## Rh2InSn [I4/mmm, tetragonal]
r2SCAN meta-GGA results
interband ε2 (0.5 eV): 20
interband ε2 (0.75 eV): 33
interband ε2 (1 eV): 21
interband ε2 (1.25 eV): 15
interband ε2 (1.5 eV): 12
interband ε2 (2 eV): 16

## La3Mg2Pd4 [C2/m, monoclinic]
r2SCAN meta-GGA results
interband ε2 (0.5 eV): 69
interband ε2 (0.75 eV): 55
interband ε2 (1 eV): 39
interband ε2 (1.25 eV): 26
interband ε2 (1.5 eV): 18
interband ε2 (2 eV): 12